DFT results

- monoclinic BaK₂O₁₆P₄V₂ in Cm, No. 8: r2SCAN+U volume expansion upon Li insertion -2.8 %, average Li insertion potential vs. Li metal 1.88 V, energy of the Li-filled structure relative to competing phases 97 meV per atom, number of Li atoms inserted per formula unit 1, average binding energy of interstitial Li 1.88 eV